{"compound": "Mg3Zn3S2Se4", "space_group": "Cm", "system": "+2% axial strain along [010] at fixed cross-section", "method": "PBEsol", "lowest optical phonon at the zone centre (negative if imaginary) [cm⁻¹]": 51.91}
{"compound": "Ba3Mg3AsP2H3", "space_group": "R3", "method": "HISS", "remark": "without LO-TO splitting", "top optical phonon [cm-1]": 1002}
{"compound": "intermetallic TaNi3Al2", "space_group": "P4/mmm", "method": "r²SCAN", "density of states within about 0.4 eV of the Fermi level [states/eV per atom]": 0.638}
{"compound": "ordered Mg0.2Hg0.4Zn0.4Te", "space_group": "R3m", "system": "(11-20) slab, 6.7 Å slab", "method": "PBEsol", "surface electron affinity [eV]": 3.84}
{"compound": "calcium silver ruthenium oxide Ca2Ag3RuO6", "space_group": "C2/m", "method": "r²SCAN", "mean electron mass [m_e]": 2.30}
{"compound": "intermetallic Cu5Al", "space_group": "Cmmm", "method": "r²SCAN", "remark": "metallic, and in good metals electrons carry most of the heat", "bulk over shear modulus": 2.90, "longitudinal sound speed [km/s]": 5.30, "transverse sound speed [km/s]": 2.57, "mean sound speed [km/s]": 2.89, "Debye temperature [K]": 377, "minimum lattice thermal conductivity [W/(m K)]": 1.1}
{"compound": "tetragonal lanthanum oxychloride", "method": "r²SCAN", "electrons per atom (filled shells, Cl 3p)": 5.4, "band centre from the valence band top (filled shells, Cl 3p) [eV]": -1.81}
{"compound": "Cs2HPO4·2H2O", "space_group": "P21/c", "method": "r²SCAN", "mean electron mass [m_e]": 0.47}
{"compound": "Fe2CoGa", "space_group": "F-43m", "method": "HSE06", "remark": "doubtful: the k-mesh, or the interpolation on it, may be too coarse", "lowest optical phonon at the zone centre (negative if imaginary) [cm⁻¹]": 117.4}
{"compound": "barium gallium antimonide Ba3GaSb3", "space_group": "Pnma", "method": "r2SCAN+rVV10", "mean Bader basin volume (Ba) [Å³]": 31.0, "mean Bader basin volume (Ga) [Å³]": 18.9, "mean Bader basin volume (Sb) [Å³]": 52.0}
{"compound": "intermetallic Mn6FeCo5", "space_group": "Immm", "method": "r2SCAN with spin–orbit coupling", "orbital moments (spins along b, Fe) [μB]": 0.056}
{"compound": "GaGeP", "space_group": "P3m1", "system": "sheared by +1.5% between the [0001] and [11-20] axes", "method": "HSE06", "mean distance to the nearest neighbour [Å]": 2.369, "shortest distance from Ge to its first shell of neighbours [Å]": 2.351, "longest distance from Ge to its first shell of neighbours [Å]": 2.473}
{"compound": "titanium niobium oxide TiNb3O6", "space_group": "R-3", "method": "HSE06", "volume [Å³/atom]": 12.9}
{"compound": "SrCu4Sn2", "space_group": "I4/mcm", "system": "-1.2% biaxial strain in the (001) plane", "method": "HSE12s", "density of states within about 0.4 eV of the Fermi level [states/eV per atom]": 0.234, "energy relative to the unstrained cell [meV/atom]": 1.978, "mean in-plane stress, positive in tension [GPa]": -1.411}
{"compound": "intermetallic CaRhIn", "space_group": "Pnma", "method": "r²SCAN", "phonon energy below which half of the resistivity at 77 K lies [meV]": 9.2}
{"compound": "beryllium in copper", "method": "r²SCAN", "slope of the stacking-fault energy [mJ/m² per at.%]": -2.20, "stacking-fault energy of the pure metal [mJ/m²]": 51.1, "volume added per dissolved atom [Å³]": -2.80}
{"compound": "barium hexafluorozirconate (BaZrF6)", "space_group": "R-3", "method": "r2SCAN shifted to the HSE06 gap", "refractive index at long wavelengths": 1.55, "electronic permittivity": 2.39, "refractive index at 589 nm": 1.56, "birefringence at long wavelengths": 0.034, "birefringence at 589 nm": 0.035, "Abbe number": 85}
{"compound": "Rb2NaHgF6", "space_group": "Fm-3m", "system": "In substituting for Hg, 1 in 4", "method": "r2SCAN+SOC", "remark": "doubtful: the average over energy may be far from the value at the Fermi level itself, and can even change the other way", "density of states within about 0.4 eV of the Fermi level [states/eV per atom]": 0.392}
{"compound": "scandium titanium tantalum oxide ScTiTaO6", "space_group": "P-31c", "method": "SevenNet-0 (machine-learned potential)", "lowest optical phonon at the zone centre (negative if imaginary) [cm⁻¹]": -38.12}
{"compound": "Ge3Se4", "space_group": "C2/m", "method": "PBEsol", "volume [Å³/atom]": 22.4}
{"compound": "cerium silicide Ce5Si3", "space_group": "I4/mcm", "method": "r²SCAN", "electrons per atom (filled shells, Ce 5d)": 2.3, "band centre from the Fermi level (filled shells, Ce 5d) [eV]": -1.74, "electrons per atom (filled shells, Ce 4f)": 1.1, "band centre from the Fermi level (filled shells, Ce 4f) [eV]": -0.41, "electrons per atom (filled shells, Si 3p)": 2.7, "band centre from the Fermi level (filled shells, Si 3p) [eV]": -2.12}
{"compound": "P63mc InN(0001)A on P-3m1 MgI2(0001)", "method": "r2SCAN+rVV10", "work of separation [J/m²]": 0.29, "shortest distance across [Å]": 3.33}
{"compound": "barium magnesium bismuth antimonide Ba2MgBiSb", "space_group": "Cmc21", "system": "(010) slab, top layer Ba, then Bi", "method": "r2SCAN+rVV10", "tensile surface stress averaged over directions [N/m]": 0.0}
{"compound": "non-crystalline Zr16.67Si16.67O66.67 (at.%)", "system": "Hf_Zr center, ⟨…⟩ over sites", "method": "HSE06", "remark": "this method failed its lab check; a learned potential made the glass; the carrier often lies away from the defect", "transition level above valence band (0/-1) [eV]": 5.07, "transition level below conduction band (0/-1) [eV]": 0.50}